Simulation summary

Compound, Symmetry, Functional, Result
argutite (GeO₂), -, HSE06+D3, cell volume V 54.72 Å³; number of atoms in the cell 6
Mg5O2Te3, I-4m2, HISS, volume of the conventional unit cell 445.8 Å³; number of atoms in the cell 20; volume per atom 22.29 Å³
cubic intermetallic Mg₃Cu₃Bi₄, P-43m, r²SCAN, volume of the unit cell 264.3 Å³; number of formula units Z 1; volume per atom 26.43 Å³
rhombohedral Ga₆Si₅ (gallium silicide), R-3c, r2SCAN+D3(BJ)-ATM, "volume of the conventional unit cell (hexagonal axes, 66 atoms) 1231 Å³; volume per atom 18.65 Å³"
TaNbN2, Imm2, PBE, volume of the conventional unit cell 87.49 Å³; number of formula units Z 2
cubic MgNi₆ZnN₂ (magnesium nickel zinc nitride), Fm-3m, r²SCAN, unit cell volume 422.0 Å³; number of atoms in the cell 40; volume per atom 10.55 Å³
orthorhombic Ga₂SeS, Pmn2₁, r2SCAN+D3(BJ), conventional cell volume 370.0 Å³; number of formula units Z 4
RbNaMn2P2, P4/nmm, r²SCAN, unit cell volume 262.2 Å³; number of formula units Z 2
hexagonal intermetallic Zn₃Cu, P6₃/mmc, PET-MAD-S 1.6 (machine-learned potential), unit cell volume 104.3 Å³; number of formula units Z 2
orthorhombic CdMg₂SSe₂, Imm2, HSE06, volume of the unit cell (12 atoms) 311.5 Å³
tetragonal K₂LiS (potassium lithium sulfide), P4/nmm, PBEsol, unit-cell volume 254.6 Å³; number of atoms in the cell 8; volume per atom 31.83 Å³
TiAu2Al, Fm-3m, PBEsol, volume of the conventional unit cell (16 atoms) 259.0 Å³
monoclinic NiN₆H₁₂O₄, C2/m, r2SCAN+rVV10, cell volume V 360.0 Å³; number of formula units Z 2
cubic SrF₂, -, "PET-MAD (a learned potential that was trained on r2SCAN), at its own relaxed structure and not DFT's", volume of the unit cell (Z = 4) 194.6 Å³
WMoTe4, P-6m2, rev-vdW-DF2, cell volume 152.5 Å³; number of formula units Z 1
rhombohedral CoPt₂B₂ (cobalt platinum boride), R-3m, r²SCAN, "volume of the unit cell (hexagonal axes, Z = 3) 170.7 Å³; volume per atom 11.38 Å³"